Simulation summary

SbNbF8 (Cmmm, No. 65) / PBE+D3(BJ) / volume of the unit cell: 290.8 Å³ / number of atoms in the cell: 20 / volume per atom: 14.54 Å³
La5NO2Se2S2 (C2/m, No. 12) / SevenNet-0 (machine-learned potential) / volume of the unit cell (48 atoms): 1107 Å³ / volume per atom: 23.06 Å³